SrRh2P2 (I4/mmm), neutral phosphorus antisite on the rhodium site, 25-site supercell by DFT-r2SCAN -> electronic density of states near the Fermi level (within about 0.4 eV) 0.453 states/eV per atom